When Al<sub>7</sub>N<sub>3</sub>Sb<sub>4</sub> (space group R3, No. 146) (same cell size and shape as Ga<sub>7</sub>N<sub>3</sub>Sb<sub>4</sub>) is calculated with r²SCAN (remark: without LO-TO splitting), the ω<sub>max</sub>(Γ) is 531 cm-1.
When crystalline AuMo deposited on HfO<sub>2</sub>, interfacial oxygen 7 nm⁻² is calculated with r²SCAN (remark: a learned potential made the glass; this method failed its lab check), the effective workfunction Φ<sub>eff</sub> is 5.144 eV.
When ThZnAsN (space group R-3m, No. 166) is calculated with r²SCAN, the Th–N nearest-neighbor distance is 2.35 Å and the Zn–As nearest-neighbor distance is 2.47 Å.
When Au2GaAlO4 (space group Pmma) is calculated with PBEsol, the Hill-averaged shear modulus G<sub>H</sub> is 66.42 GPa, the Young's modulus (Voigt–Reuss–Hill average) is 177.8 GPa, the Poisson's ratio (Hill) is 0.338, the longitudinal sound velocity v<sub>l</sub> (polycrystalline) is 5.212 km/s and the isotropic aggregate V<sub>S</sub> is 2.577 km/s.